crystal & space group & theory & result \\
\hline
Ca$_2$MnGaS$_5$ & Cmc2$_1$ & r²SCAN & 44 component of the elastic stiffness tensor in Voigt notation 19.8 GPa; 55 component of the elastic stiffness tensor in Voigt notation 33.8 GPa; 66 component of the elastic stiffness tensor in Voigt notation 30.5 GPa \\
ThGa$_2$ & I4$_1$/amd & r²SCAN & 11 component of the elastic stiffness tensor in Voigt notation 163 GPa; 12 component of the elastic stiffness tensor in Voigt notation 73.7 GPa; 13 component of the elastic stiffness tensor in Voigt notation 60.2 GPa; 33 component of the elastic stiffness tensor in Voigt notation 211 GPa; 44 component of the elastic stiffness tensor in Voigt notation 80.0 GPa; 66 component of the elastic stiffness tensor in Voigt notation 89.1 GPa \\
C$_8$H$_{17}$BrN$_2$ & P2$_1$ & r2SCAN+rVV10 & 44 component of the elastic stiffness tensor in Voigt notation 6.8 GPa; 55 component of the elastic stiffness tensor in Voigt notation 5.0 GPa; 66 component of the elastic stiffness tensor in Voigt notation 4.6 GPa; 15 component of the elastic stiffness tensor in Voigt notation -0.5 GPa; 25 component of the elastic stiffness tensor in Voigt notation 0.8 GPa; 35 component of the elastic stiffness tensor in Voigt notation -0.1 GPa \\
Lu$_6$Si$_4$O$_{17}$ & P2/c & r²SCAN & 46 component of the elastic stiffness tensor in Voigt notation 9.3 GPa \\
Cu$_2$Ge$_2$As$_3$P & C2 & r²SCAN & 11 component of the elastic stiffness tensor in Voigt notation 103 GPa; 12 component of the elastic stiffness tensor in Voigt notation 71.4 GPa; 13 component of the elastic stiffness tensor in Voigt notation 63.8 GPa; 22 component of the elastic stiffness tensor in Voigt notation 101 GPa; 23 component of the elastic stiffness tensor in Voigt notation 73.5 GPa; 33 component of the elastic stiffness tensor in Voigt notation 96.2 GPa \\
Sr$_5$P$_4$ & Cmce & r2SCAN+rVV10 & 44 component of the elastic stiffness tensor in Voigt notation 23.4 GPa; 55 component of the elastic stiffness tensor in Voigt notation 34.6 GPa; 66 component of the elastic stiffness tensor in Voigt notation 17.8 GPa \\
CuGaSiSe$_4$ & I$\bar{4}$ & r²SCAN & 16 component of the elastic stiffness tensor in Voigt notation -0.4 GPa \\
Co$_7$Sb$_2$O$_{12}$ & C2 & r2SCAN+U & 46 component of the elastic stiffness tensor in Voigt notation -18.5 GPa \\
MnPt$_3$Cu & Cmcm & r²SCAN & 11 component of the elastic stiffness tensor in Voigt notation 288 GPa; 12 component of the elastic stiffness tensor in Voigt notation 163 GPa; 13 component of the elastic stiffness tensor in Voigt notation 188 GPa; 22 component of the elastic stiffness tensor in Voigt notation 264 GPa; 23 component of the elastic stiffness tensor in Voigt notation 169 GPa; 33 component of the elastic stiffness tensor in Voigt notation 284 GPa \\
YAgGa & Imm2 & r²SCAN & 44 component of the elastic stiffness tensor in Voigt notation 43.4 GPa; 55 component of the elastic stiffness tensor in Voigt notation 57.5 GPa; 66 component of the elastic stiffness tensor in Voigt notation 39.4 GPa \\
Ti$_5$WIn$_2$ & I4/mmm & r²SCAN & 11 component of the elastic stiffness tensor in Voigt notation 228 GPa; 12 component of the elastic stiffness tensor in Voigt notation 70.2 GPa; 13 component of the elastic stiffness tensor in Voigt notation 95.0 GPa; 33 component of the elastic stiffness tensor in Voigt notation 174 GPa; 44 component of the elastic stiffness tensor in Voigt notation 71.1 GPa; 66 component of the elastic stiffness tensor in Voigt notation 48.2 GPa \\
Fe$_3$Pt$_4$Cu$_2$ & C2/m & r²SCAN & 11 component of the elastic stiffness tensor in Voigt notation 314 GPa; 12 component of the elastic stiffness tensor in Voigt notation 165 GPa; 13 component of the elastic stiffness tensor in Voigt notation 143 GPa; 22 component of the elastic stiffness tensor in Voigt notation 282 GPa; 23 component of the elastic stiffness tensor in Voigt notation 176 GPa; 33 component of the elastic stiffness tensor in Voigt notation 300 GPa \\
Cr5Mn & Cmmm & r²SCAN & 11 component of the elastic stiffness tensor in Voigt notation 257 GPa; 12 component of the elastic stiffness tensor in Voigt notation 14.4 GPa; 13 component of the elastic stiffness tensor in Voigt notation 14.9 GPa; 22 component of the elastic stiffness tensor in Voigt notation 193 GPa; 23 component of the elastic stiffness tensor in Voigt notation -3.4 GPa; 33 component of the elastic stiffness tensor in Voigt notation 200 GPa \\
Ba$_2$P$_7$I & P2$_1$/m & r2SCAN+rVV10 & 44 component of the elastic stiffness tensor in Voigt notation 16.1 GPa; 55 component of the elastic stiffness tensor in Voigt notation 25.5 GPa; 66 component of the elastic stiffness tensor in Voigt notation 15.5 GPa; 15 component of the elastic stiffness tensor in Voigt notation -1.8 GPa; 25 component of the elastic stiffness tensor in Voigt notation -4.6 GPa; 35 component of the elastic stiffness tensor in Voigt notation -0.5 GPa \\
Sr$_3$(BO$_3$)As & P6$_3$/mmc & r²SCAN & 11 component of the elastic stiffness tensor in Voigt notation 141 GPa; 12 component of the elastic stiffness tensor in Voigt notation 37.1 GPa; 13 component of the elastic stiffness tensor in Voigt notation 29.0 GPa; 33 component of the elastic stiffness tensor in Voigt notation 82.9 GPa; 44 component of the elastic stiffness tensor in Voigt notation 33.7 GPa \\
CaSbAsO6 & P-31c & r²SCAN & 11 component of the elastic stiffness tensor in Voigt notation 292 GPa; 12 component of the elastic stiffness tensor in Voigt notation 126 GPa; 13 component of the elastic stiffness tensor in Voigt notation 58.4 GPa; 33 component of the elastic stiffness tensor in Voigt notation 131 GPa; 44 component of the elastic stiffness tensor in Voigt notation 50.8 GPa; 15 component of the elastic stiffness tensor in Voigt notation 16.5 GPa \\
TiNbB2 & Amm2 & r²SCAN & 11 component of the elastic stiffness tensor in Voigt notation 519 GPa; 12 component of the elastic stiffness tensor in Voigt notation 134 GPa; 13 component of the elastic stiffness tensor in Voigt notation 123 GPa; 22 component of the elastic stiffness tensor in Voigt notation 463 GPa; 23 component of the elastic stiffness tensor in Voigt notation 123 GPa; 33 component of the elastic stiffness tensor in Voigt notation 456 GPa \\
C$_{24}$H$_{44}$Cu$_2$O$_{10}$ & P$\bar{1}$ & r2SCAN+rVV10 & 45 component of the elastic stiffness tensor in Voigt notation -1.2 GPa; 46 component of the elastic stiffness tensor in Voigt notation -0.2 GPa; 56 component of the elastic stiffness tensor in Voigt notation -0.5 GPa \\
BaMoTeO$_5$F$_2$ & P2$_1$/c & r²SCAN & 11 component of the elastic stiffness tensor in Voigt notation 49.0 GPa; 12 component of the elastic stiffness tensor in Voigt notation 26.5 GPa; 13 component of the elastic stiffness tensor in Voigt notation 26.4 GPa; 22 component of the elastic stiffness tensor in Voigt notation 49.5 GPa; 23 component of the elastic stiffness tensor in Voigt notation 36.1 GPa; 33 component of the elastic stiffness tensor in Voigt notation 116 GPa \\
MgSn(PO4)2 & C2/m & r²SCAN & 44 component of the elastic stiffness tensor in Voigt notation 67.2 GPa; 55 component of the elastic stiffness tensor in Voigt notation 77.2 GPa; 66 component of the elastic stiffness tensor in Voigt notation 60.0 GPa; 15 component of the elastic stiffness tensor in Voigt notation 17.1 GPa; 25 component of the elastic stiffness tensor in Voigt notation 16.9 GPa; 35 component of the elastic stiffness tensor in Voigt notation 25.4 GPa \\
cesium bismuth bromide perovskite & - & r2SCAN+rVV10 & 11 component of the elastic stiffness tensor in Voigt notation 25.7 GPa; 12 component of the elastic stiffness tensor in Voigt notation 10.2 GPa; 13 component of the elastic stiffness tensor in Voigt notation 10.2 GPa; 33 component of the elastic stiffness tensor in Voigt notation 29.2 GPa; 44 component of the elastic stiffness tensor in Voigt notation 8.4 GPa; 14 component of the elastic stiffness tensor in Voigt notation 0.5 GPa \\
Ni$_3$Zn$_2$Al$_8$ & Cmmm & r²SCAN & 11 component of the elastic stiffness tensor in Voigt notation 210 GPa; 12 component of the elastic stiffness tensor in Voigt notation 78.5 GPa; 13 component of the elastic stiffness tensor in Voigt notation 49.0 GPa; 22 component of the elastic stiffness tensor in Voigt notation 157 GPa; 23 component of the elastic stiffness tensor in Voigt notation 81.0 GPa; 33 component of the elastic stiffness tensor in Voigt notation 212 GPa \\
K$_2$Ba$_3$Cu$_2$Sb$_2$S$_{10}$ & C2/m & r2SCAN+rVV10 & 44 component of the elastic stiffness tensor in Voigt notation 15.6 GPa; 55 component of the elastic stiffness tensor in Voigt notation 16.4 GPa; 66 component of the elastic stiffness tensor in Voigt notation 15.8 GPa; 15 component of the elastic stiffness tensor in Voigt notation -5.7 GPa; 25 component of the elastic stiffness tensor in Voigt notation -1.9 GPa; 35 component of the elastic stiffness tensor in Voigt notation -8.0 GPa \\
AlSeCl$_7$ & P1 & r2SCAN+rVV10 & 24 component of the elastic stiffness tensor in Voigt notation 0.0 GPa; 25 component of the elastic stiffness tensor in Voigt notation -0.7 GPa; 26 component of the elastic stiffness tensor in Voigt notation -0.4 GPa; 34 component of the elastic stiffness tensor in Voigt notation 1.0 GPa; 35 component of the elastic stiffness tensor in Voigt notation -0.7 GPa; 36 component of the elastic stiffness tensor in Voigt notation 0.4 GPa \\